First-principles data

1. Os$_2$RuHf$_3$ in P$\bar{3}$m1: DFT-PBEsol resistivity at 300 K of a square wire 8 nm wide, with spin-orbit coupling 32.4 μΩ cm
2. Hf6C in P-3m1: DFT-PBEsol resistivity at 300 K of a square wire 8 nm wide, with spin-orbit coupling 44.1 μΩ cm